First-principles data

- CsPd₅BiS₂ (P4/mmm, #123): PBEsol volume of the conventional unit cell 180.6 Å³, number of atoms in the cell 9, volume per atom 20.07 Å³